## TaNiB2 in Pnma
DFT (r2SCAN) results
CV at 50 K: 9.2 J/(mol K)
CV at 100 K: 28.8 J/(mol K)
CV at 200 K: 55.2 J/(mol K)
CV at 298 K: 72.0 J/(mol K)
CV at 600 K: 90.8 J/(mol K)
CV at 1000 K: 96.4 J/(mol K)

## Au3Sb in Pm-3m
DFT (r2SCAN) results
ΔE_hull: 144 meV/atom
cohesive energy (E_coh): 3.08 eV atom⁻¹
electronic DOS g(EF): 0.31 per eV per atom
band-structure Sommerfeld coefficient γ_band: 2.92 mJ/(mol K²)
density ρ: 15.21 g/cm³
ΔEf with SOC: 0.143 eV atom⁻¹

## La2Pt3SnGe4 in P-4m2
DFT (r2SCAN) results
ΔE_hull: 52 meV/atom
cohesive energy (E_coh): 5.25 eV atom⁻¹
electronic DOS g(EF): 0.29 per eV per atom
band-structure Sommerfeld coefficient γ_band: 6.8 mJ/(mol K²)
density ρ: 10.33 g/cm³
ΔEf with SOC: -0.867 eV atom⁻¹

## SrRh2Si in Pmmn
DFT (r2SCAN) results
ΔE_hull: 94 meV/atom
cohesive energy (E_coh): 5.02 eV atom⁻¹
electronic DOS g(EF): 0.41 per eV per atom
band-structure Sommerfeld coefficient γ_band: 3.84 mJ/(mol K²)
density ρ: 6.82 g/cm³

## Pd3Al in Fm-3m
PBEsol+DMFT results
Sommerfeld parameter γ: 3.260 mJ/(mol K²)

## Sn3Ge in P-4m2
DFT (r2SCAN) results
ΔE_hull: 40 meV/atom
cohesive energy (E_coh): 3.38 eV atom⁻¹
electronic DOS g(EF): 0.04 per eV per atom
band-structure Sommerfeld coefficient γ_band: 0.40 mJ/(mol K²)
density ρ: 5.55 g/cm³
ΔEf with SOC: 0.040 eV atom⁻¹

## SrGeRuO5 in C2/c
DFT (r2SCAN) results
CV at 50 K: 22.4 J/(mol K)
CV at 100 K: 63.2 J/(mol K)
CV at 200 K: 120.0 J/(mol K)
CV at 298 K: 150.4 J/(mol K)
CV at 600 K: 183.2 J/(mol K)
CV at 1000 K: 193.6 J/(mol K)

## Hf2MoPd in Fm-3m, (110) surface, 4.6 Å film
PBEsol+DMFT results
Sommerfeld parameter γ: 7.184 mJ/(mol K²)

## ZnBeS2 in R3m
DFT (r2SCAN) results
vibrational entropy S_vib at T = 50 K: 6.0 J/(mol K)
vibrational entropy S_vib at T = 100 K: 22.4 J/(mol K)
vibrational entropy S_vib at T = 200 K: 58.4 J/(mol K)
vibrational entropy S_vib at T = 298 K: 88.8 J/(mol K)
vibrational entropy S_vib at T = 600 K: 151.6 J/(mol K)
vibrational entropy S_vib at T = 1000 K: 200.8 J/(mol K)

## TiMnAl in Amm2
DFT (r2SCAN) results
ΔE_hull: 56 meV/atom
cohesive energy (E_coh): 4.14 eV atom⁻¹
electronic DOS g(EF): 0.69 per eV per atom
band-structure Sommerfeld coefficient γ_band: 4.86 mJ/(mol K²)
density ρ: 4.73 g/cm³

## Pt2Cu, slab model of the (0001) surface, about 13 Å thick, with Pd for the outermost Pt
PBEsol+DMFT results
Sommerfeld parameter γ: 7.908 mJ/(mol K²)

## Cr2InB2 in Cmmm
PBEsol+DMFT results
Sommerfeld parameter γ: 11.865 mJ/(mol K²)

## Sr3Ag2Bi3 in Cmcm
r²SCAN+rVV10 results
ΔE_hull: 66 meV/atom
cohesive energy (E_coh): 3.20 eV atom⁻¹
electronic DOS g(EF): 0.30 per eV per atom
band-structure Sommerfeld coefficient γ_band: 5.68 mJ/(mol K²)
density ρ: 7.44 g/cm³
ΔEf with SOC: -0.714 eV atom⁻¹

## Pd5Ni4 in C2/m
PBEsol+DMFT results
Sommerfeld parameter γ: 127.80 mJ/(mol K²)

## OsSb2 in Pnnm, element: Sb
PBEsol, harmonic results
edge ratio ν_high/ν_low of the lowest-frequency vibrational band gap calculated with PBEsol (1 if no gap opens): 1
PBEsol zero-point energy: 28.7 meV/atom
vibrational entropy at 298 K (PBEsol): 103.5 J/(mol K)
mean vibration frequency ⟨ω⟩ of antimony atoms with the PBEsol functional: 159 cm⁻¹
average force constant of the Sb atoms from DFT-PBEsol: 200 N/m
one-dimensional root mean square displacement of antimony atoms at 0 K (PBEsol): 0.0318 angstrom

## SrGa2AlGe in Imm2
DFT (r2SCAN) results
ΔE_hull: 106 meV/atom
cohesive energy (E_coh): 3.37 eV atom⁻¹
electronic DOS g(EF): 0.31 per eV per atom
band-structure Sommerfeld coefficient γ_band: 3.65 mJ/(mol K²)
density ρ: 5.06 g/cm³

## amorphous ZnO-Ga2O3-SiO2 (molar ratio 69:19:11.9)
r²SCAN+rVV10 results
remark: a learned potential made the glass
vibrational entropy S_vib at room temperature: 2.54 k_B per atom
ZPVE: 68.2 meV/atom

## InF4 in C2/m
r²SCAN+rVV10 results
vibrational entropy S_vib at T = 50 K: 23.0 J/(mol K)
vibrational entropy S_vib at T = 100 K: 54.0 J/(mol K)
vibrational entropy S_vib at T = 200 K: 105.5 J/(mol K)
vibrational entropy S_vib at T = 298 K: 144.5 J/(mol K)
vibrational entropy S_vib at T = 600 K: 223.5 J/(mol K)
vibrational entropy S_vib at T = 1000 K: 285.5 J/(mol K)

## VO in P4/nmm, +0.75% shear strain between [100] and [001]
PBEsol+DMFT results
Sommerfeld parameter γ: 5.798 mJ/(mol K²)

## MgAuZn in I4mm
DFT (r2SCAN) results
ΔE_hull: 50 meV/atom
cohesive energy (E_coh): 2.57 eV atom⁻¹
electronic DOS g(EF): 0.26 per eV per atom
band-structure Sommerfeld coefficient γ_band: 1.83 mJ/(mol K²)
density ρ: 9.60 g/cm³
ΔEf with SOC: -0.383 eV atom⁻¹

## RhPd5 in Cmmm
DFT (r2SCAN) results
ΔE_hull: 41 meV/atom
cohesive energy (E_coh): 4.28 eV atom⁻¹
electronic DOS g(EF): 1.15 per eV per atom
band-structure Sommerfeld coefficient γ_band: 16.20 mJ/(mol K²)
density ρ: 11.83 g/cm³

## CuOsCl6 in C2/m
r²SCAN+rVV10 results
vibrational entropy S_vib at T = 50 K: 38.4 J/(mol K)
vibrational entropy S_vib at T = 100 K: 97.6 J/(mol K)
vibrational entropy S_vib at T = 200 K: 197.6 J/(mol K)
vibrational entropy S_vib at T = 298 K: 268.0 J/(mol K)
vibrational entropy S_vib at T = 600 K: 401.6 J/(mol K)
vibrational entropy S_vib at T = 1000 K: 502.4 J/(mol K)

## VCr2Pd in Ama2
PBEsol+DMFT results
Sommerfeld parameter γ: 25.208 mJ/(mol K²)

## BaV3O8 in P2_1/m
harmonic phonons (r²SCAN+U, with PBEsol+U's Born charges) results
upper limit over lower limit of the lowest-frequency gap in the r2SCAN+U phonon spectrum (set to 1 without a gap): 1.04
E_ZPE (r²SCAN+U): 71.4 meV/atom
S_vib (298 K, r2SCAN+U): 258 J/(mol K)
phonon heat capacity at 298 K in the harmonic approximation (r2SCAN+U): 222 J/(mol K)

## FeBi2 in I4/mcm
DFT (r2SCAN) results
ΔE_hull: 360 meV/atom
cohesive energy (E_coh): 2.72 eV atom⁻¹
electronic DOS g(EF): 0.51 per eV per atom
band-structure Sommerfeld coefficient γ_band: 3.63 mJ/(mol K²)
density ρ: 10.98 g/cm³
ΔEf with SOC: 0.403 eV atom⁻¹

## HfNi6As in P4/mmm
PBEsol+DMFT results
Sommerfeld parameter γ: 11.496 mJ/(mol K²)

## Sr5InAl8 in R-3m
DFT (r2SCAN) results
ΔE_hull: 23 meV/atom
cohesive energy (E_coh): 3.18 eV atom⁻¹
electronic DOS g(EF): 0.49 per eV per atom
band-structure Sommerfeld coefficient γ_band: 16.2 mJ/(mol K²)
density ρ: 3.54 g/cm³

## Na3Mg6AlP6O24 in R-3c, element: Mg
a learned potential, harmonic, at constant volume, on a structure that the potential relaxed and DFT didn't results
harmonic phonon heat capacity at 298 K calculated with a machine-learned potential: 648 J/(mol K)

## ScMoAl2 in Immm
DFT (r2SCAN) results
ΔE_hull: 94 meV/atom
cohesive energy (E_coh): 4.55 eV atom⁻¹
electronic DOS g(EF): 0.30 per eV per atom
band-structure Sommerfeld coefficient γ_band: 2.80 mJ/(mol K²)
density ρ: 4.86 g/cm³

## Ca2LaN in P4/nmm
r²SCAN+rVV10 results
ΔE_hull: 40 meV/atom
cohesive energy (E_coh): 4.12 eV atom⁻¹
electronic DOS g(EF): 0.58 per eV per atom
band-structure Sommerfeld coefficient γ_band: 5.44 mJ/(mol K²)
density ρ: 3.35 g/cm³

## La2RhPdP2O2 in P-4m2
DFT (r2SCAN) results
ΔE_hull: 25 meV/atom
cohesive energy (E_coh): 5.90 eV atom⁻¹
electronic DOS g(EF): 0.36 per eV per atom
band-structure Sommerfeld coefficient γ_band: 6.80 mJ/(mol K²)
density ρ: 6.78 g/cm³

## amorphous In2O3-Ga2O3-ZnO-Al2O3 (molar ratio 60.4:12.6:19.8:7.2)
r²SCAN+rVV10 results
remark: a learned potential made the glass
vibrational entropy S_vib at room temperature: 2.60 k_B per atom
ZPVE: 63.4 meV/atom